- trigonal SrCa2P2 (P-3m1, trigonal): DFT-r2SCAN cell volume (5 atoms) 143.3 Å³
- Tl11Nb8Se16 (R3m): r2SCAN+rVV10 volume of the conventional unit cell (hexagonal axes, 105 atoms) 2591 Å³